First-principles data

At the DFT (PBEsol) level, a (100)-oriented uranium tetraaluminide surface (Imma, No. 74) (6.5-Å-thick slab) (remark: not the ground state) shows a mean distance to the closest neighbouring atom of 2.771 Å, a separation of the film's two opposite outermost atomic planes of 4.599 Å and a shortest interatomic contact of 2.653 Å.
According to DFT (r2SCAN), C16 Mn1 Sc3 Ti12 (Im$\bar{3}$m, No. 229) has a volume of 10.4 A^3/atom.
According to DFT (r2SCAN), Ga1 In2 Ir2 Ni1 Ti3 (Amm2, No. 38) (remark: metallic, and in good metals electrons carry most of the heat) has a Pugh's ductility index (B/G) of 2.08, a longitudinal sound velocity v$_{L}$ of 5.18 km s⁻¹, a transverse sound velocity of 2.80 km s⁻¹, a mean sound velocity v$_{m}$ of 3.13 km s⁻¹, a T$_{D}$ of 371 K and a κ$_{L}$,min of 0.95 W/m·K.
According to DFT (r2SCAN), Al2 Cu1 Ir2 Mg1 Ti2 (P$\bar{4}$m2, No. 115) has a N(E$_{F}$) of 0.51 per eV per atom.
At the DFT (r2SCAN) level, Y2CuGe3 (Pmm2) shows a volume-specific absorption cross-section σ$_{abs}$/V of a small sphere in H₂O (400–700 nm) of 15 μm²/μm³ and a volume-specific absorption cross-section σ$_{abs}$/V of a small sphere in H₂O (700–1350 nm) of 5.0 μm²/μm³.
According to DFT (r2SCAN), Ag2 O11 Ta4 (R$\bar{3}$c, No. 167) has an electron Fröhlich coupling constant of 1.77, a stabilisation energy of the electron polaron of 126 meV, an electron effective mass including polaronic renormalisation of 0.74 m_e, a Frohlich coupling strength for holes of 5.44, a binding energy of the hole polaron of 403 meV and a mean energy of the longitudinal polar phonons of 69 meV.
According to r²SCAN with HSE06 band edges, the point defect V$_{\mathrm{F}}$ in F1 S1 Tb1 (P4/nmm, No. 129) (Δμ at the growth limit of lowest defect ΔH$_{f}$) has an energy of formation for net charge +1 with the electron chemical potential at the VBM of -1.38 eV and an energy of formation for net charge 0 with the electron chemical potential at the VBM of 0.78 eV.
At the DFT (r2SCAN) level, Ag3 Ba1 Ge1 (I4mm, No. 107) shows a formation energy per atom of -0.26 eV per atom.
At the DFT (r2SCAN) level, VRh3Ge2 (Imma) shows a net magnetization of 0.00 μB/atom.
At the r²SCAN+rVV10 level, C$_{13}$H$_{13}$N$_{3}$O$_{4}$ (Pc, No. 7) shows an average volume of carbon atoms by Bader partitioning of 9.6 Å³, an average volume of hydrogen atoms by Bader partitioning of 5.2 Å³, an average volume of oxygen atoms by Bader partitioning of 16.9 Å³ and an average volume of nitrogen atoms by Bader partitioning of 12.1 Å³.
According to r²SCAN + SOC, hafnium silicon telluride (P4/nmm, No. 129) (remark: The undoped crystal's own electrons and holes change the coefficient by 10 μV/K or more up to 10²¹ per cm³ at 300 K, up to 10²¹ at 600 K and up to 10²¹ at 900 K, and the second set's often at heavier doping and lower temperature too. Those values, of which some even have their sign reversed, hang on the overlap, and on giving electrons and holes the same relaxation time. r2SCAN can close a real gap. HSE06 gives these bands no gap) has an undoped Seebeck coefficient at 300 K of -2 μV K⁻¹ and an undoped Seebeck coefficient at 900 K of -4 μV K⁻¹.
According to DFT (r2SCAN), Ba4 Ir1 (Fdd2, No. 43) has a free-carrier plasma frequency of 1.78 eV, an RMS Fermi velocity of 3.36 ×10⁵ m/s, a ρ$_{0λ}$ product of 54.3 ×10⁻¹⁶ Ω m², a minimum plasma frequency of 1.66 eV, a maximum plasma frequency of 1.89 eV and a ρλ product along the best axis of 47.0 ×10⁻¹⁶ Ω m².